compound; space group; system; theory; remark; result
Ag0.5K0.5NbO3/KNb0.5Ta0.5O3 heterojunction, (001) orientation, at the in-plane lattice constant of KNb0.5Ta0.5O3; -; -; a dielectric-dependent hybrid with spin–orbit coupling; this method failed a lab check: barrier for electrons; conduction band offset (KNb0.5Ta0.5O3 relative to Ag0.5K0.5NbO3) 0.233 eV
tetragonal Sr2CaWO6; -; V_O, 4e site (0, 0, 0.27); r2SCAN with HSE06 band edges; "further charges may be stable; The perfect crystal gains by a distortion that a defect or a carrier set off in another calculation, so it is probably unstable at 0 K, and these numbers are for the undistorted form"; "ε(+1/+2) − E_v 3.50 eV; E_c − ε(+1/+2) 1.03 eV"
AlB2-type scandium diboride; -; -; PET-OMat-S (machine-learned potential); -; lowest q = 0 optical phonon frequency ν_opt (minus sign if imaginary) 413.4 cm-1
orthorhombic Zr6PtZn5; Immm; -; r²SCAN; -; volume 18.4 Å³ per atom